1. Ta2ReSeS5 in Cm, (001) slab: r2SCAN H adsorption energy (r2SCAN) 0.15 eV, Cl adsorption energy (r2SCAN) 0.86 eV, r2SCAN adsorption energy of H relative to that of Cl -0.71 eV
2. Ba3Ir2O7 in I4/mmm, (001) surface: r2SCAN H adsorption energy (r2SCAN) 0.017 eV, adsorption energy of CO calculated with the r²SCAN functional -0.29 eV, E_ads(H) − E_ads(CO) (r²SCAN) 0.31 eV
3. Nb7B6C3 in Cmmm, (010) slab: r2SCAN H adsorption energy (r2SCAN) -0.28 eV